Sr3Mg7Pt4 in C2/m; r2SCAN; average partial charge on strontium by Bader partitioning 1.31 e; average partial charge on magnesium by Bader partitioning 1.28 e; average partial charge on platinum by Bader partitioning -3.23 e
BaSn2Ge2 in I4/mmm; r2SCAN; average partial charge on barium by Bader partitioning 1.28 e; average partial charge on tin by Bader partitioning -0.14 e; average partial charge on germanium by Bader partitioning -0.51 e
C16H16N2O2S2 in C2/c; r2SCAN+rVV10; average partial charge on carbon by Bader partitioning 0.24 e; average partial charge on hydrogen by Bader partitioning 0.07 e; average partial charge on oxygen by Bader partitioning -1.23 e; average partial charge on nitrogen by Bader partitioning -1.30 e; average partial charge on sulfur by Bader partitioning 0.01 e
ScMgPd4Sn2 in R-3m; r2SCAN; average partial charge on scandium by Bader partitioning 1.63 e; average partial charge on magnesium by Bader partitioning 1.62 e; average partial charge on palladium by Bader partitioning -0.94 e; average partial charge on tin by Bader partitioning 0.25 e
K4PbF6 in R-3c; r2SCAN; average partial charge on potassium by Bader partitioning 0.89 e; average partial charge on lead by Bader partitioning 1.51 e; average partial charge on fluorine by Bader partitioning -0.84 e
C28H30MnN4O8 in P-1; r2SCAN+rVV10; average partial charge on nitrogen by Bader partitioning -1.35 e; average partial charge on hydrogen by Bader partitioning 0.20 e; average partial charge on manganese by Bader partitioning 1.59 e; average partial charge on carbon by Bader partitioning 0.29 e; average partial charge on oxygen by Bader partitioning -1.28 e
BaCaZn2 in Amm2; r2SCAN; average partial charge on barium by Bader partitioning 1.03 e; average partial charge on calcium by Bader partitioning 1.25 e; average partial charge on zinc by Bader partitioning -1.14 e
K5NpO6 in C2/m; r2SCAN; average partial charge on potassium by Bader partitioning 0.83 e; average partial charge on neptunium by Bader partitioning 2.85 e; average partial charge on oxygen by Bader partitioning -1.17 e
Pb2NpTeO8 in P21/c; r2SCAN; average partial charge on lead by Bader partitioning 1.48 e; average partial charge on neptunium by Bader partitioning 2.88 e; average partial charge on tellurium by Bader partitioning 3.41 e; average partial charge on oxygen by Bader partitioning -1.16 e
Fe(N2H4)(PO4) in Pccn; r2SCAN; average partial charge on iron by Bader partitioning 1.92 e; average partial charge on phosphorus by Bader partitioning 3.88 e; average partial charge on oxygen by Bader partitioning -1.50 e; average partial charge on nitrogen by Bader partitioning -0.81 e; average partial charge on hydrogen by Bader partitioning 0.46 e
Ca6AuIn2 in P42/mnm; r2SCAN; average partial charge on calcium by Bader partitioning 1.24 e; average partial charge on gold by Bader partitioning -1.75 e; average partial charge on indium by Bader partitioning -2.84 e
Ca5La in P4/mmm; r2SCAN; average partial charge on calcium by Bader partitioning 0.33 e; average partial charge on lanthanum by Bader partitioning -1.61 e